At the HSE06 level, monoclinic FePdAs6 in C2/m, #12 shows a computed band gap of 0.00 eV.
At the r²SCAN level, monoclinic GaAl5P5As in Cm, #8 ((001) biaxial strain, ε = -2%) shows a longest distance from As to its first shell of neighbours of 2.428 Å and a strain normal to the (001) plane of 1.218 %.
At the r²SCAN+U level, Co2(OH)3Cl in C2/m shows an other spins edge below the valence band top of 0.40 eV and an other spins edge above the conduction band bottom of 0.01 eV.
According to r²SCAN, tetragonal Ba3Sc2H2O5 in I4/mmm, #139 has a mean phonon frequency (Ba) of 102 cm-1, a mean phonon frequency (Sc) of 298 cm-1, a mean phonon frequency (O) of 358 cm-1 and a mean phonon frequency (H) of 664 cm-1.
According to HSE06, triclinic MoNCl3 in P-1, #2 has a computed layer band gap of 2.83 eV.
At the r²SCAN level, hexagonal Sc5Sn4 in P63/mcm, #193 shows a computed band gap of 0.00 eV.
At the r²SCAN+rVV10 level, monoclinic Bi4Sb2S9 in C2/c, #15 shows a bulk over shear modulus of 2.98, a longitudinal sound speed of 2.60 km/s, a transverse sound speed of 1.25 km/s, a mean sound speed of 1.40 km/s, a Debye temperature of 138 K and a minimum lattice thermal conductivity of 0.31 W/(m K).
At the r²SCAN level, orthorhombic AgTaS3 in Cmcm, #63 (300 K) shows a frequency below which heat is carried in 100 nm grains (50%) of 106 cm-1 and a frequency below which heat is carried in 100 nm grains (90%) of 250 cm-1.
At the r²SCAN level, cubic MgRu2Sn in Fm-3m, #225 shows a plasma frequency of 6.48 eV, a rms Fermi velocity of 5.54 ×10⁵ m/s, a resistivity times mean free path of 7.07 ×10⁻¹⁶ Ω m² and a spin polarisation of current of -7 %.
At the r²SCAN level, orthorhombic CaMg2PtAl3Ge2 in Amm2, #38 shows a quadrupole coupling size (Mg) of 4.58 MHz, a highest NQR line (Mg) of 1.37 MHz, a field gradient Vzz (Ge) of 5.70 ×10²¹ V/m², a field gradient's asymmetry (Ge) of 0.72, a quadrupole coupling size (Ge) of 27.0 MHz and a highest NQR line (Ge) of 4.31 MHz.
At the TASK level, a Sb substitutional on Pd (Sb(Pd)) (site 2 of 2) in orthorhombic Ba2CaPd3O6 in Fmmm, #69 (sublattice concentration 1/6) shows a computed widest gap near the Fermi level of 1.015 eV and a computed gap between filled and empty levels of 1.015 eV.
At the r²SCAN+rVV10 level, monoclinic SbBrO2F6 in P2/c, #13 shows a mean on site force constant (Sb) of 795 N/m, a mean on site force constant (Br) of 607 N/m, a mean on site force constant (O) of 280 N/m and a mean on site force constant (F) of 154 N/m.
According to r²SCAN, AuSbO3 in C2/m has a sunlight absorbed by an opaque piece of 86 %, a daylight through a 10 nm film of 93 %, a width of hyperbolic range of 0.00 eV and a mean interband ε2 from 800 to 2500 nm of 0.18.
At the r²SCAN with HSE06 band edges level, Mg on the Ti site (Mg(Ti)) in LiNbO3-type MgTiO3 in R3c, #161 (Δμ at the growth limit of lowest defect ΔHf) shows a formation energy with Fermi level at valence band top (charge +1) of 2.94 eV, a formation energy with Fermi level at valence band top (charge -1) of 4.58 eV and a formation energy with Fermi level at valence band top (charge -2) of 6.06 eV.
At the r²SCAN level, tetragonal Ca2MgNi3Ge4 in P-4m2, #115 shows an interband ε2 (3 eV) of 7.4 and an interband ε2 (5 eV) of 7.0.
According to r²SCAN, tetragonal WPd6Ga in P4/mmm, #123 has a magnetisation of 0.067 T and a spin polarisation at Fermi level of 36 %.
At the PET-OMat-S (machine-learned potential) level, bcc Ta (+2.4% strain along [111], no Poisson relaxation) shows an energy relative to the unstrained cell of 7.530 meV/atom and a uniaxial stress, positive in tension of 5.447 GPa.
According to r²SCAN, TiCo3 in contact with SiGe(110) has an interface energy of 0.57 J/m².
According to r²SCAN, rock-salt BeO(210) surface (remark: perhaps lowered by a distortion) has a surface energy of 0.47 J/m2.
According to r²SCAN, orthorhombic HfTi2Ga in Cmcm, #63 has a field gradient Vzz (Hf) of -10.9 ×10²¹ V/m², a field gradient's asymmetry (Hf) of 0.24, a quadrupole coupling size (Hf) of 884 MHz, a highest NQR line (Hf) of 188 MHz, a field gradient Vzz (Ga) of -2.21 ×10²¹ V/m² and a field gradient's asymmetry (Ga) of 0.99.
According to r²SCAN, tetragonal SmZnAsO in P4/nmm, #129 has a lattice thermal conductivity along a at 300 K by the Boltzmann equation in r2SCAN of 7.73 W/(m K), a lattice thermal conductivity along b at 300 K by the Boltzmann equation in r2SCAN of 7.73 W/(m K), a lattice thermal conductivity along c at 300 K by the Boltzmann equation in r2SCAN of 2.90 W/(m K), a free path beyond which half of the heat is carried at 300 K by the Boltzmann equation in r2SCAN of 19.6 nm, a mean lattice thermal conductivity with one isotope of each element at 300 K by the Boltzmann equation in r2SCAN of 6.21 W/(m K) and a share of the heat-carrying phonons' scattering that is by four-phonon collisions at 300 K by the Boltzmann equation in r2SCAN of 8.0 %.
According to r²SCAN, cubic NbCr4Sn in F-43m, #216 has a states at the Fermi level per eV per atom of its element (Nb 4d) of 0.27, a states at the Fermi level per eV per atom of its element (Cr 3d) of 0.67, a states at the Fermi level per eV per atom of its element (Sn 5s) of 0.021 and a states at the Fermi level per eV per atom of its element (Sn 5p) of 0.082.
According to LDA, NiP in Cmcm has a computed band gap of 0.00 eV.
At the r²SCAN level, Sc4MgCu2Au in R-3m shows a quadrupole coupling size (Cu) of 8.09 MHz and a highest NQR line (Cu) of 4.04 MHz.